rubidium magnesium phosphate (Pnma, #62); DFT-r2SCAN; average atomic basin volume of rubidium from Bader analysis 28.6 Å3; average atomic basin volume of magnesium from Bader analysis 5.1 Å3; average atomic basin volume of phosphorus from Bader analysis 2.8 Å3; average atomic basin volume of oxygen from Bader analysis 19.3 Å3
Nb7TaLi8O24 (R3, #146), substitutional Mn impurity at the Li site (Mn_Li), 3a site at (0, 0, 0.5); r2SCAN with HSE06 band edges (remark: further charges may be stable); E_ZPL (hole capture, initial charge +2) 2.80 eV; lattice reorganization energy λ (h⁺ capture, initial q = +2) 1.25 eV; ⟨ħω⟩ (h⁺ capture, initial q = +2) 59 meV; lower limit of the Huang-Rhys parameter for hole capture at q = +2 21.0; classical hole capture barrier (q = +2) 0.48 eV; emission peak energy for radiative hole capture in charge state +2 1.55 eV